First-principles data

Compound  Symmetry  Method  Result
CsCdAs  #187  r²SCAN+rVV10  cell volume V 102.7 Å³; number of formula units Z 1; volume per atom 34.23 Å³
V₂Ga  #139  MS-PBEl  conventional cell volume (Z = 2) 82.88 Å³